When Mg-site vanadium in GaScMgO₄ (space group Imma, orthorhombic) is calculated with r2SCAN with HSE06 band edges, the number of unpaired spins in charge state +3 is 0.00, the number of unpaired spins in charge state +2 is 1, the number of unpaired spins in charge state +1 is 2 and the number of unpaired spins in charge state 0 is 3.